Computed values

AuGa
functional: DFT (r2SCAN)
volume change on formation from the elements: -3.50 %
ΔfH: -42.2 kJ/mol
formation energy relative to competing phases: -7.2 kJ/mol
modulus of elasticity: 80.9 GPa
modulus of hydrostatic compression: 102 GPa
polycrystalline shear modulus: 30 GPa

AgAl
functional: DFT (r2SCAN)
volume change on formation from the elements: -0.383 %
ΔfH: -4.62 kJ/mol
formation energy relative to competing phases: -4.6 kJ/mol
modulus of elasticity: 103 GPa
modulus of hydrostatic compression: 102 GPa
polycrystalline shear modulus: 39 GPa

compound Ni5Ga3
functional: DFT (r2SCAN)
volume change on formation from the elements: -16.5 %
ΔfH: -276.8 kJ/mol
formation energy relative to competing phases: -3.12 kJ/mol

compound Pt3Al
functional: DFT (r2SCAN)
volume change on formation from the elements: -4.54 %
ΔfH: -284.36 kJ/mol
formation energy relative to competing phases: -22.12 kJ/mol
modulus of elasticity: 226.100 GPa
modulus of hydrostatic compression: 240.9 GPa
polycrystalline shear modulus: 84.1 GPa

Cu5Sn4 with 2/12 of the Sn sublattice occupied by Bi
functional: DFT (r2SCAN)
volume change on formation from the elements: -7.19 %
ΔfH: 0.00390 eV/atom
formation energy relative to competing phases: 0.042 eV/atom

Cu3Sn alloyed with Ag at 6 of 30 Cu positions and Pb at 3 of 10 Sn positions
functional: DFT (r2SCAN)
remark: it fails the test of stability
volume change on formation from the elements: -6.63 %
ΔfH: 0.0575 eV/atom
formation energy relative to competing phases: 0.076 eV/atom

AuSn with Ag on 4 of 10 Au sites and Ga on 1 of 10 Sn sites
functional: DFT (r2SCAN)
volume change on formation from the elements: 2.45 %
ΔfH: -0.1175 eV/atom
formation energy relative to competing phases: 0.0279 eV/atom

Au3In2 with 2/8 of the In sublattice occupied by Sb
functional: DFT (r2SCAN)
volume change on formation from the elements: 1.10 %
ΔfH: -0.139 eV/atom
formation energy relative to competing phases: 0.035 eV/atom

compound CoAl
functional: DFT (r2SCAN)
volume change on formation from the elements: -15.1 %
ΔfH: -104.4 kJ/mol
formation energy relative to competing phases: -48 kJ/mol

AuSn with 2/10 of the Au sublattice occupied by Ni
functional: DFT (r2SCAN)
volume change on formation from the elements: -1.22 %
ΔfH: -0.204 eV/atom
formation energy relative to competing phases: 0.0041 eV/atom

PdGa with 5/12 of the Ga sublattice occupied by Al
functional: DFT (r2SCAN)
volume change on formation from the elements: -11.0 %
ΔfH: -0.775 eV/atom
formation energy relative to competing phases: 0.0013 eV/atom

Au5Sn alloyed with Fe at 4 of 20 Au positions and Zn at 2 of 4 Sn positions
functional: DFT (r2SCAN)
remark: it fails the test of stability
volume change on formation from the elements: -1.00 %
ΔfH: 0.0176 eV/atom
formation energy relative to competing phases: 0.099 eV/atom

compound CoSn2
functional: DFT (r2SCAN)
volume change on formation from the elements: -17.8 %
ΔfH: 7.44 kJ/mol
formation energy relative to competing phases: 9.9 kJ/mol
modulus of elasticity: 160 GPa
modulus of hydrostatic compression: 116 GPa
polycrystalline shear modulus: 63 GPa

PdAl with Au on 4 of 12 Pd sites and Sb on 4 of 12 Al sites
functional: DFT (r2SCAN)
remark: it fails the test of stability
volume change on formation from the elements: -5.49 %
ΔfH: -0.511 eV/atom
formation energy relative to competing phases: 0.12 eV/atom

PdAl2 with Bi on 1 of 14 Al sites
functional: DFT (r2SCAN)
remark: it fails the test of stability
volume change on formation from the elements: 7.01 %
ΔfH: -0.576 eV/atom
formation energy relative to competing phases: 0.098 eV/atom

Ni3Sn2 with 2/12 of the Ni sublattice occupied by Pt
functional: DFT (r2SCAN)
volume change on formation from the elements: -13.10 %
ΔfH: -0.3240 eV/atom
formation energy relative to competing phases: 0.0092 eV/atom

Ni2In3 alloyed with Fe at 4 of 8 Ni positions and Ga at 4 of 12 In positions
functional: DFT (r2SCAN)
remark: it fails the test of stability
volume change on formation from the elements: -10.14 %
ΔfH: -0.0883 eV/atom
formation energy relative to competing phases: 0.1080 eV/atom

Cu9In4 alloyed with Pt at 7 of 36 Cu positions and Zn at 6 of 16 In positions
functional: DFT (r2SCAN)
remark: it fails the test of stability
volume change on formation from the elements: -6.13 %
ΔfH: -0.1705 eV/atom
formation energy relative to competing phases: 0.0721 eV/atom

Au3In with 5/18 of the Au sublattice occupied by Pt
functional: DFT (r2SCAN)
remark: it fails the test of stability
volume change on formation from the elements: -7.66 %
ΔfH: -0.2164 eV/atom
formation energy relative to competing phases: 0.0570 eV/atom

Ni2Al3 alloyed with Ag at 1 of 8 Ni positions and In at 5 of 12 Al positions
functional: DFT (r2SCAN)
remark: it fails the test of stability
volume change on formation from the elements: -6.23 %
ΔfH: -0.3801 eV/atom
formation energy relative to competing phases: 0.1000 eV/atom

compound CuAl
functional: DFT (r2SCAN)
volume change on formation from the elements: 0.0821 %
ΔfH: -46.0 kJ/mol
formation energy relative to competing phases: -6.4 kJ/mol

CuSn alloyed with Au at 2 of 10 Cu positions and Al at 2 of 10 Sn positions
functional: DFT (r2SCAN)
volume change on formation from the elements: -1.92 %
ΔfH: -0.0924 eV/atom
formation energy relative to competing phases: 0.052 eV/atom

compound PdIn
functional: DFT (r2SCAN)
volume change on formation from the elements: -15.4 %
ΔfH: -110.6 kJ/mol
formation energy relative to competing phases: 0.132 kJ/mol
modulus of elasticity: 91.4 GPa
modulus of hydrostatic compression: 134 GPa
polycrystalline shear modulus: 33 GPa

Pd3Sn with 1/5 of the Sn sublattice occupied by Al
functional: DFT (r2SCAN)
volume change on formation from the elements: -10.15 %
ΔfH: -0.5481 eV/atom
formation energy relative to competing phases: 0.0162 eV/atom